First-principles data

With DD-RSH-CAM with spin-orbit coupling, we obtain for KNa2As in Fm-3m a calculated DD-RSH-CAM minimum direct gap minus fundamental gap of 0.00 eV.
Calculations on CdGaON in Pmn21 with DD-RSH-CAM with spin-orbit coupling yield a calculated DD-RSH-CAM minimum direct gap minus fundamental gap of 0.00 eV.
Calculations on Ca2GeO4 in Pnma with DD-RSH-CAM with spin-orbit coupling yield a calculated DD-RSH-CAM minimum direct gap minus fundamental gap of 0.07 eV.
Calculations on CaSe in F-43m with DD-RSH-CAM with spin-orbit coupling yield a calculated DD-RSH-CAM minimum direct gap minus fundamental gap of 0.06 eV.
With DD-RSH-CAM with spin-orbit coupling, we obtain for Ga2TeS2 in I41md a calculated DD-RSH-CAM minimum direct gap minus fundamental gap of 0.07 eV.
With DD-RSH-CAM with spin-orbit coupling, we obtain for Zn2Ti3O8 in Cmce a calculated DD-RSH-CAM minimum direct gap minus fundamental gap of 0.00 eV.
Calculations on ilmenite NaSbO3 in R-3 with DD-RSH-CAM with spin-orbit coupling yield a calculated DD-RSH-CAM minimum direct gap minus fundamental gap of 0.11 eV.
Calculations on sulvanite-type Cu3TaSe4 with DD-RSH-CAM with spin-orbit coupling yield a calculated DD-RSH-CAM minimum direct gap minus fundamental gap of 0.62 eV.
With DD-RSH-CAM with spin-orbit coupling, we obtain for LiSrCdAsS in P-3m1 a calculated DD-RSH-CAM minimum direct gap minus fundamental gap of 0.00 eV.
With DD-RSH-CAM with spin-orbit coupling, we obtain for BiTa3O9 in P21/m a calculated DD-RSH-CAM minimum direct gap minus fundamental gap of 0.00 eV.
With DD-RSH-CAM with spin-orbit coupling, we obtain for In2Si2O7 in P41212 a calculated DD-RSH-CAM minimum direct gap minus fundamental gap of 0.05 eV.
With DD-RSH-CAM with spin-orbit coupling, we obtain for LiBaCdInSe4 in I-4 a calculated DD-RSH-CAM minimum direct gap minus fundamental gap of 0.16 eV.